We ran r²SCAN+rVV10 with HSE06 band edges on an indium dopant on a tin site (In_Sn) in SnSiSe₃ [P2₁/c, monoclinic] and found that its (0/−1) defect level above the top of the valence band is 0.89 eV and its (0/−1) defect level below the bottom of the conduction band is 1.32 eV. We ran r²SCAN+U on Cu3In2(PO4)4 [P21/c] and found that its Néel temperature is 13 K, its T_MFA is 24 K, its asymptotic Curie temperature is -13 K, its bandwidth of spin-wave excitations is 14 meV, its speed of the fastest magnons is 4.4 km s⁻¹ and its lowest magnon velocity is 1.6 km s⁻¹. When the c-BN(110)–VIr₃ interface is calculated with r²SCAN, the energy per unit interface area is 4.02 J/m2. When GaGeTe on phosphorene is calculated with r²SCAN+rVV10 with HSE06 band edges, the electron barrier from phosphorene into GaGeTe is 0.0258 eV. We ran r²SCAN on Ho2Be2SiO7 [P-421m] (at 600 K) and found that its a-axis lattice thermal conductivity of a single 100 nm grain is 3.1 W/m·K, its b-axis lattice thermal conductivity of a single 100 nm grain is 3.1 W/m·K and its lattice contribution to the thermal conductivity along c within one grain of size 100 nm is 2.3 W/m·K. We ran r²SCAN+rVV10 on GdSbI₆ [C2, monoclinic] and found that its principal component of the electric field gradient at the gadolinium site is 0.62 ×10²¹ V/m², its asymmetry parameter of the electric field gradient at Gd is 0.60, its magnitude of e²qQ/h at the Gd site is 19.2 MHz, its highest ν_NQR(Gd) is 10.1 MHz, its principal component of the electric field gradient at the antimony site is -1.27 ×10²¹ V/m² and its asymmetry parameter of the electric field gradient at Sb is 0.36. We ran PBEsol on MnFeNi₆ [P4/mmm, tetragonal] and found that its intrinsic resistivity at 300 K is 3.0 μΩ cm. When Ba₂CuZn₆Ga [R3̄m, rhombohedral] is calculated with r²SCAN, the mean Ba Bader volume is 28.5 Å^3, the mean Cu Bader volume is 17.3 Å^3, the mean Zn Bader volume is 19.3 Å^3 and the mean Ga Bader volume is 25.1 Å^3. We ran r²SCAN on Lu₂(SO₄)₃ [R3̄c, rhombohedral] and found that its dNN(S–O) is 1.47 Å and its dNN(Lu–O) is 2.18 Å. We ran HSE06+D3(BJ) on ZrPt₂S₂Se₄ [P3m1, trigonal] and found that its cell volume per atom is 20.0 Å^3/atom. When Hf2Zr4Ni3Ru3 [I4/mmm] is calculated with HSE06, the mean density of states in a window of roughly ±0.4 eV centred on EF is 0.584 states/eV per atom and the highest Gamma-point phonon wavenumber of the calculated cell is 220.7 cm^-1. We ran r²SCAN on Y4TiSi2O9F6 [Cmcm] (at 300 K) and found that its median phonon mean free path for heat conduction is 35 nm, its median heat-carrier speed is 3.4 km s⁻¹ and its τ_median of heat-conducting phonons is 9.2 ps. When La₃Cu₂In₃ [C2/m, monoclinic] is calculated with r²SCAN, the R at λ = 450 nm is 51 %, the R at λ = 550 nm is 60 %, the R at λ = 633 nm is 59 % and the R at λ = 650 nm is 59 %. When RbNiBr₃ [P6₃/mmc, hexagonal] is calculated with r²SCAN+U+rVV10, the largest phonon frequency in the Brillouin zone is 226 cm^-1, the average phonon frequency is 106 cm^-1, the Debye temperature from the mean phonon frequency is 203 K, the width of the largest phonon bandgap is 13 cm^-1, the E_ZPE is 19.6 meV atom⁻¹ and the isochoric specific heat capacity (298 K) is 0.316 J g⁻¹ K⁻¹. When LaAg2GaSn [P4/nmm] is calculated with r²SCAN (remark: metallic, and in good metals electrons carry most of the heat), the Pugh's ratio B/G is 2.72, the speed of sound (longitudinal) is 3.85 km s⁻¹, the transverse elastic wave velocity vt is 1.91 km s⁻¹, the average sound speed v_avg is 2.15 km s⁻¹, the Debye temperature is 225 K and the κL,min is 0.53 W/m·K. We ran r²SCAN+rVV10 on bilayer NbTe2Br2 and found that its layer-breathing force constant per unit area (Kz) is 38.2 GPa/nm, its interlayer shear force constant per unit area is 10.7 GPa/nm and its spacing between the closest atomic planes of the two layers is 2.327 Å. We ran r²SCAN on a (2 0 1)-oriented surface of CuO [P4₂/mmc, tetragonal] (outermost layer Cu, subsurface O, from the bulk band edges) and found that its surface ionization energy is 5.54 eV. Experiment gives CuO (C2/c) a surface ionisation energy of 5.34 eV (photoemission threshold). When CuAu₂Zn [P4/mmm, tetragonal] is calculated with r²SCAN, the principal component of the electric field gradient at the copper site is -1.26 ×10²¹ V/m², the asymmetry parameter of the electric field gradient at Cu is 0.00, the magnitude of e²qQ/h at the Cu site is 6.73 MHz, the highest ν_NQR(Cu) is 3.36 MHz and the asymmetry parameter of the electric field gradient at Zn is 0.00. When a neutral Nb vacancy (site 3 of 5) in Nb14WZn [P4/mmm] (32-atom cell, from the pure elements) is calculated with r²SCAN, the ΔEf is 2.22 eV. When the 119Sn Mössbauer resonance in SnSbF₆ [Fm3̄m, cubic] is calculated with r²SCAN, the tin isomer shift referenced to SnO₂ or CaSnO₃ is 2.46 mm/s and the tin quadrupole splitting Δ is 0.00 mm/s. When LaNdCo2 [R3m] is calculated with r²SCAN, the elastic shear modulus is 15 GPa and the elastic modulus (E) is 39 GPa. We ran r²SCAN+rVV10 on C₁₀H₂₂Cl₂CuN₂ [C2, monoclinic] and found that its 46 component of the elastic stiffness tensor in Voigt notation is 0.0 GPa. We ran r²SCAN on the 119Sn Mössbauer resonance in Y₃Pt₂Sn₃ [Cmcm, orthorhombic] and found that its average isomer shift relative to CaSnO₃ or SnO₂ is 1.67 mm/s. We ran r²SCAN+rVV10 on La₃Au₂Sb₃ [P6₃/mmc, hexagonal] and found that its electron occupation of the 5d subshell per lanthanum atom is 2.1, its occupied La 5d band centre relative to EF is -2.80 eV, its electron occupation of the 4f subshell per lanthanum atom is 0.2, its occupied La 4f band centre relative to EF is -2.18 eV, its electron occupation of the 5d subshell per gold atom is 9.6 and its occupied Au 5d band centre relative to EF is -5.22 eV.